aragonite-type EuCO3 was studied in DFT-r2SCAN, where its volume of the unit cell (Z = 4) equals 256.4 Å³ and its volume per atom equals 12.82 Å³. Pb5SSe2Te2 [R3m] was studied in optB88-vdW, where its unit cell volume (hexagonal axes) equals 949.6 Å³, its number of atoms in the cell equals 30 and its volume per atom equals 31.65 Å³. TaHfC2 [R-3m] was studied in DFT-PBE, where its cell volume (hexagonal axes, 24 atoms) equals 284.3 Å³. Within r²SCAN+rVV10, ZrMnBa2Se5 [Cmc21] is found to have a unit-cell volume of 1011 Å³ and a number of formula units Z of 4.